Computed values

Zr2PtNi3In2 (P-4m2) by WC -> unit cell volume 127.8 Å³, number of formula units Z 1
AgTi<sub>3</sub>Te<sub>6</sub> (R-3, rhombohedral) by r2SCAN+rVV10 -> unit cell volume (hexagonal axes) 797.1 Å³, number of atoms in the cell 30
rhombohedral ZnIn<sub>2</sub>S<sub>4</sub> (R3m, rhombohedral) by DFT-LDA -> unit cell volume (hexagonal axes, 21 atoms) 461.5 Å³
Cr6HgGe (Pm-3) by GGA-PBEsol -> unit cell volume 99.89 Å³, number of formula units Z 1
GaGeBi<sub>2</sub> (R-3m, rhombohedral) by r2SCAN+rVV10 -> unit cell volume (hexagonal axes) 728.9 Å³, number of formula units Z 6
Cd<sub>6</sub>TiO<sub>8</sub> (Fm-3m, cubic) by GGA-PBEsol -> unit cell volume 805.2 Å³, number of atoms in the cell 60
Ta (Im-3m, cubic) by WC -> unit cell volume (2 atoms) 35.52 Å³
LiSrB<sub>3</sub>S<sub>6</sub> (Cc, monoclinic) by PBE+D3 -> unit cell volume (44 atoms) 905.3 Å³
GeSiO<sub>4</sub> (P2<sub>1</sub>2<sub>1</sub>2, orthorhombic) by MACE-MPA-0 (machine-learned potential) -> unit cell volume 104.3 Å³, number of formula units Z 2
CsZr<sub>2</sub>Ti<sub>3</sub>NbO<sub>13</sub> (P2<sub>1</sub>/m, monoclinic) by HSE -> unit cell volume (Z = 2) 578.4 Å³, volume per atom 14.46 Å³
TiPdNi4 (F-43m) by r²SCAN -> unit cell volume (Z = 4) 286.9 Å³
RbCuZnS<sub>2</sub> (Cmme, orthorhombic) by r²SCAN -> unit cell volume 464.0 Å³, number of formula units Z 4, volume per atom 23.20 Å³
Hf<sub>2</sub>CrIn (Cmmm, orthorhombic) by HSEsol -> unit cell volume 148.5 Å³, number of atoms in the cell 8, volume per atom 18.56 Å³
B1 LiBr by GGA-PBEsol -> unit cell volume (Z = 4) 158.0 Å³
Ta<sub>3</sub>W<sub>2</sub>Sb<sub>2</sub> (I4/mmm, tetragonal) by r²SCAN -> unit cell volume (Z = 2) 285.2 Å³, volume per atom 20.37 Å³
Sc4Ti2MgZnN2 (I4/mmm) by GGA-PBEsol -> unit cell volume 319.3 Å³, number of formula units Z 2
SrSi<sub>8</sub>As<sub>3</sub> (C2/m, monoclinic) by r²SCAN -> unit cell volume 1094 Å³, number of formula units Z 4
Cs3Rb (Fm-3m) by GGA-PBE -> unit cell volume (16 atoms) 1733 Å³
La<sub>2</sub>Cu<sub>2</sub>Sn (Cmmm, orthorhombic) by HSE -> unit cell volume (10 atoms) 245.3 Å³
Au<sub>6</sub>Ag<sub>2</sub>Ge (Cmmm, orthorhombic) by PET-MAD-S 1.6 (machine-learned potential) -> unit cell volume (18 atoms) 325.2 Å³, volume per atom 18.07 Å³
TeSO4 (Ima2) by r²SCAN -> unit cell volume 357.2 Å³, number of formula units Z 4, volume per atom 14.88 Å³
hcp Re (P6<sub>3</sub>/mmc, hexagonal) by r²SCAN -> unit cell volume (2 atoms) 29.41 Å³, volume per atom 14.70 Å³
LiO<sub>2</sub> (Pbca, orthorhombic) by r²SCAN -> unit cell volume 225.6 Å³, number of formula units Z 8
V<sub>6</sub>ON<sub>5</sub> (P-62m, hexagonal) by r²SCAN -> unit cell volume 102.2 Å³, number of atoms in the cell 12